| Compound | Space group | Method | Result |
|---|---|---|---|
| Ni5Rh2Zn | Fmmm | r2SCAN | ε″ (interband, 3 eV) 13; ε″ (interband, 5 eV) 5.2 |
| BIn2NTi4 | P-3m1, trigonal | r2SCAN | ε″ (interband, 3 eV) 15; ε″ (interband, 5 eV) 9.9 |
| RuSe2 | C2/m | r2SCAN+rVV10 | ε″ (interband, 0.5 eV) 1.8; ε″ (interband, 0.75 eV) 12; ε″ (interband, 1 eV) 13; ε″ (interband, 1.25 eV) 13; ε″ (interband, 1.5 eV) 16; ε″ (interband, 2 eV) 17 |
| AuNb2Ti | P4/mmm, tetragonal | r2SCAN | ε″ (interband, 0.5 eV) 104; ε″ (interband, 0.75 eV) 73; ε″ (interband, 1 eV) 49; ε″ (interband, 1.25 eV) 36; ε″ (interband, 1.5 eV) 30; ε″ (interband, 2 eV) 23 |
| GaIrZr | Pnma, orthorhombic | r2SCAN | ε″ (interband, 3 eV) 17; ε″ (interband, 5 eV) 11 |
| Au3Sr | Pnma, orthorhombic | r2SCAN | ε″ (interband, 0.5 eV) 73; ε″ (interband, 0.75 eV) 35; ε″ (interband, 1 eV) 22; ε″ (interband, 1.25 eV) 16; ε″ (interband, 1.5 eV) 15; ε″ (interband, 2 eV) 11 |
| HfMo4Nb5 | P4/mmm, tetragonal | r2SCAN | ε″ (interband, 3 eV) 19; ε″ (interband, 5 eV) 20 |
| AuCFeSc2 | P4/mmm, tetragonal | r2SCAN | ε″ (interband, 0.5 eV) 57; ε″ (interband, 0.75 eV) 33; ε″ (interband, 1 eV) 24; ε″ (interband, 1.25 eV) 14; ε″ (interband, 1.5 eV) 11; ε″ (interband, 2 eV) 15 |
| Th3Co3Sb4 | I-43d | r2SCAN | ε″ (interband, 3 eV) 18; ε″ (interband, 5 eV) 13 |
| Ga2Pd3Pt3 | Pmmm, orthorhombic | r2SCAN | ε″ (interband, 0.5 eV) 32; ε″ (interband, 0.75 eV) 31; ε″ (interband, 1 eV) 29; ε″ (interband, 1.25 eV) 24; ε″ (interband, 1.5 eV) 27; ε″ (interband, 2 eV) 38 |
| ScZn4Zr3 | P4/mmm, tetragonal | r2SCAN | ε″ (interband, 0.5 eV) 28; ε″ (interband, 0.75 eV) 34; ε″ (interband, 1 eV) 30; ε″ (interband, 1.25 eV) 21; ε″ (interband, 1.5 eV) 24; ε″ (interband, 2 eV) 24 |
| HfMgP2 | R-3m, rhombohedral | r2SCAN | ε″ (interband, 3 eV) 5.9; ε″ (interband, 5 eV) 13 |
| Sc3RhAl3Si2 | P-62m | r2SCAN | ε″ (interband, 0.5 eV) 20; ε″ (interband, 0.75 eV) 9.9; ε″ (interband, 1 eV) 21; ε″ (interband, 1.25 eV) 23; ε″ (interband, 1.5 eV) 21; ε″ (interband, 2 eV) 23 |
| VW5Al2 | P-4m2 | r2SCAN | ε″ (interband, 0.5 eV) 54; ε″ (interband, 0.75 eV) 51; ε″ (interband, 1 eV) 43; ε″ (interband, 1.25 eV) 39; ε″ (interband, 1.5 eV) 39; ε″ (interband, 2 eV) 28 |
| AlIn2Pd5 | Pbam, orthorhombic | r2SCAN | ε″ (interband, 3 eV) 8.9; ε″ (interband, 5 eV) 6.3 |
| GaO2Pt | R-3m, rhombohedral | r2SCAN | ε″ (interband, 0.5 eV) 12; ε″ (interband, 0.75 eV) 9.1; ε″ (interband, 1 eV) 6.8; ε″ (interband, 1.25 eV) 5.3; ε″ (interband, 1.5 eV) 4.3; ε″ (interband, 2 eV) 3.5 |
| Ga2Mg2Zn15 | R-3m, rhombohedral | r2SCAN | ε″ (interband, 3 eV) 12; ε″ (interband, 5 eV) 2.1 |
| PdTe2Zr6 | P-62m, hexagonal | r2SCAN | ε″ (interband, 3 eV) 14; ε″ (interband, 5 eV) 7.8 |
| AgSn3Sr | I4mm, tetragonal | r2SCAN | ε″ (interband, 0.5 eV) 43; ε″ (interband, 0.75 eV) 33; ε″ (interband, 1 eV) 27; ε″ (interband, 1.25 eV) 21; ε″ (interband, 1.5 eV) 18; ε″ (interband, 2 eV) 22 |
| Ir2RhV | Amm2, orthorhombic | r2SCAN | ε″ (interband, 0.5 eV) 51; ε″ (interband, 0.75 eV) 43; ε″ (interband, 1 eV) 38; ε″ (interband, 1.25 eV) 47; ε″ (interband, 1.5 eV) 54; ε″ (interband, 2 eV) 58 |
| N6NbSc2Zr3 | C2/m, monoclinic | r2SCAN | ε″ (interband, 0.5 eV) 9.8; ε″ (interband, 0.75 eV) 64; ε″ (interband, 1 eV) 74; ε″ (interband, 1.25 eV) 22; ε″ (interband, 1.5 eV) 10; ε″ (interband, 2 eV) 3.7 |
| Co3Ga8Rh2 | Cmmm, orthorhombic | r2SCAN | ε″ (interband, 0.5 eV) 58; ε″ (interband, 0.75 eV) 38; ε″ (interband, 1 eV) 40; ε″ (interband, 1.25 eV) 32; ε″ (interband, 1.5 eV) 23; ε″ (interband, 2 eV) 14 |
| Pd9Sn2Y | P4/mmm, tetragonal | r2SCAN | ε″ (interband, 3 eV) 13; ε″ (interband, 5 eV) 7.6 |
| HfPd9Sb2 | P4/mmm, tetragonal | r2SCAN | ε″ (interband, 0.5 eV) 38; ε″ (interband, 0.75 eV) 48; ε″ (interband, 1 eV) 40; ε″ (interband, 1.25 eV) 32; ε″ (interband, 1.5 eV) 24; ε″ (interband, 2 eV) 31 |